DFT results

Formula	Symmetry	Functional	Remark	Total spin moment [μB per formula unit]
Ag4SnF10	I4/m	r2SCAN	-	2.00
cupric molybdate	No. 125	PBEsol	another spin order may be lower	0.99
Pt$_4$B	No. 129	r2SCAN	-	0.00
CsPO3	P21/c	r2SCAN	-	0.00
Bi4FeS7	C2/m	r2SCAN	-	0.00
Zr$_2$Se$_3$S	No. 6	r2SCAN+rVV10	-	0.00
FeAg$_3$	No. 225	r2SCAN	another spin order may be lower	3.13
FePd2Ag	P4/mmm	N12	other calculations of this phase find no net moment	3.39
MgSnGeO5	C2/c	r2SCAN	-	0.00
PtIn6Ge2O9	Fm-3m	r2SCAN	-	0.00
Fe$_2$CoSe$_4$	No. 12	r2SCAN	-	0.00
AlTi(BO3)2	R-3	r2SCAN+U	-	0.00
RaNH	No. 107	r2SCAN	-	0.00
Mn$_2$CaGe$_2$	No. 139	r2SCAN	-	0.00
NiBe2B2	P4/mbm	PBE	-	0.00
V3PtC	Imma	r2SCAN	-	0.00